Computed values

Crystal  Symmetry  Functional  Remark  Result
Te$_2$SO$_7$  No. 31  r²SCAN  signs depend on the cell's orientation  second-order NLO tensor element d$_{33}$ 9.05 pm/V; second-order NLO tensor element d$_{32}$ 4.70 pm/V; second-order NLO tensor element d$_{31}$ -1.65 pm/V
Ti$_3$Sn$_2$O$_{10}$  No. 35  r²SCAN  signs depend on the cell's orientation  second-order NLO tensor element d$_{33}$ -1.67 pm/V; second-order NLO tensor element d$_{31}$ -0.91 pm/V; second-order NLO tensor element d$_{32}$ -0.20 pm/V